## vanadium aluminum carbide in R-3m, rhombohedral
DFT (PBEsol) results
theoretical band gap: 0.00 eV
experimental value: V2AlC (MAX phase, P63/mmc): band gap 0 eV (a metal, no gap)

## BaCaMn8As4 in P2/m
HSE06 hybrid DFT results
theoretical band gap: 0.00 eV